Calculations on orthorhombic Sm₂PtO₄ in Cmce, #64 with r²SCAN yield a volume of the unit cell of 394.2 Å³ and a number of formula units Z of 4.
Calculations on rhombohedral ordered AlP₀.₂As₀.₈ in R3m, #160 with GFN1-xTB (tight binding) yield a unit-cell volume (hexagonal axes, 30 atoms) of 647.6 Å³.